At the r2SCANh level, barium iron niobate (Ba<sub>2</sub>FeNbO<sub>6</sub>) (No. 225) shows a unit cell volume of 530.0 Å³ and a number of formula units Z of 4. At the r2SCAN+rVV10 level, Th<sub>6</sub>As<sub>2</sub>P<sub>3</sub>S (No. 12) shows a cell volume V (24 atoms) of 609.6 Å³ and a volume per atom of 25.40 Å³. At the r2SCAN level, strontium magnesium fluoride (SrMg<sub>2</sub>F<sub>6</sub>) (No. 12) shows a unit cell volume (Z = 2) of 252.1 Å³. According to PET-OMAD-S (machine-learned potential), intermetallic AgAl<sub>3</sub> (No. 63) has a unit-cell volume (Z = 4) of 260.0 Å³ and a volume per atom of 16.25 Å³. At the SevenNet-l3i5 (machine-learned potential) level, CuIn3N2S2 (P-4m2) shows a cell volume (Z = 1) of 148.6 Å³. At the PET-OMAD-S (machine-learned potential) level, L12 Ag<sub>3</sub>In shows a conventional cell volume (4 atoms) of 71.02 Å³. At the r2SCAN level, intermetallic FeCoGa (No. 107) shows a conventional cell volume (6 atoms) of 72.84 Å³. At the PET-OMAD-S (machine-learned potential) level, Ta<sub>2</sub>TiSiC<sub>4</sub> (No. 156) shows a unit-cell volume of 102.6 Å³ and a number of atoms in the cell of 8. At the PET-MAD-S 1.6 (machine-learned potential) level, VTiSi2 (Cmmm) shows a cell volume V of 108.7 Å³ and a number of formula units Z of 2. According to r2SCAN+rVV10, Hg<sub>3</sub>HfTe<sub>2</sub>Cl<sub>6</sub> (No. 14) has a unit cell volume (Z = 2) of 694.1 Å³. According to r2SCAN, Sc6CoPt5 (Cmmm) has a conventional cell volume (24 atoms) of 418.3 Å³. At the r2SCAN level, tetrataenite (FeNi) shows a cell volume of 22.32 Å³ and a number of formula units Z of 1. According to PBEsol, lithium peroxide (LiO) (No. 131) has a cell volume V of 41.72 Å³ and a number of atoms in the cell of 4. At the TM level, sodium aluminum hafnium oxide (NaAlHfO<sub>4</sub>) (No. 82) shows a unit-cell volume of 222.8 Å³ and a number of atoms in the cell of 14. At the PBEsol level, NdBiO<sub>2</sub>Te (No. 11) shows a unit-cell volume of 216.4 Å³ and a number of atoms in the cell of 10. At the r2SCAN level, intermetallic VRu<sub>2</sub>Be (No. 225) shows a cell volume V of 193.8 Å³ and a number of formula units Z of 4. According to r2SCAN, Ta4MnSi3 (I4/mcm) has a unit-cell volume (32 atoms) of 482.6 Å³. At the mBEEF level, Ba2LaNbO6 (R-3) shows a unit cell volume (hexagonal axes) of 485.3 Å³ and a number of formula units Z of 3. At the PBEsol level, In4P2AsSb (Pm) shows a unit-cell volume of 226.5 Å³, a number of atoms in the cell of 8 and a volume per atom of 28.31 Å³. According to r2SCAN+D3(BJ), C<sub>6</sub>H<sub>4</sub>Br<sub>2</sub>O<sub>2</sub>S (No. 7) has a unit cell volume (Z = 2) of 405.7 Å³. According to r2SCAN, intermetallic TaPdPt<sub>4</sub> (No. 12) has a cell volume of 185.4 Å³ and a number of formula units Z of 2. According to PBEsol, magnesium cadmium selenide (MgCdSe<sub>2</sub>) (No. 115) has a unit cell volume of 216.5 Å³ and a number of atoms in the cell of 8. At the r2SCAN level, barium nickel iridium oxide (Ba<sub>2</sub>NiIrO<sub>6</sub>) (No. 166) shows a cell volume V (hexagonal axes, Z = 6) of 813.0 Å³ and a volume per atom of 13.55 Å³. According to SevenNet-0 (machine-learned potential), Zr<sub>2</sub>NSe (No. 166) has a unit-cell volume (hexagonal axes) of 195.5 Å³, a number of atoms in the cell of 12 and a volume per atom of 16.30 Å³. At the GFN1-xTB (tight binding) level, Ga<sub>10</sub>N<sub>8</sub>AsP (No. 21) shows a unit-cell volume (40 atoms) of 592.6 Å³. At the r2SCAN+rVV10 level, CaNi3Al2 (P6/mmm) shows a unit-cell volume of 88.26 Å³ and a number of formula units Z of 1. At the TM level, intermetallic Be<sub>2</sub>Hf (No. 191) shows a conventional cell volume (Z = 1) of 38.43 Å³ and a volume per atom of 12.81 Å³. According to r2SCAN, copper aluminate (CuAl<sub>2</sub>O<sub>4</sub>) (No. 227) has a volume of the unit cell (56 atoms) of 521.4 Å³ and a volume per atom of 9.310 Å³. At the PBEsol level, Mg2Sc2Co (I4/mmm) shows a unit cell volume (10 atoms) of 195.5 Å³. According to r2SCAN, TaSi (Pnma) has a cell volume (8 atoms) of 121.2 Å³ and a volume per atom of 15.15 Å³. According to HSE06, La2Co4B2SiGe (Amm2) has a conventional cell volume of 297.3 Å³ and a number of atoms in the cell of 20. At the PET-OMat-S (machine-learned potential) level, MnAuNiIn (P-43m) shows a conventional cell volume (Z = 4) of 259.4 Å³ and a volume per atom of 16.21 Å³.